Compound  Space group  System  Functional  ⟨δ⟩ relative to the SmPd3 source [mm/s]
CaGd4O7  P-1  155Gd Mössbauer spectrum  r2SCAN  0.49
Gd3ONSe2  C2/m  155Gd Mössbauer spectrum  r2SCAN  0.50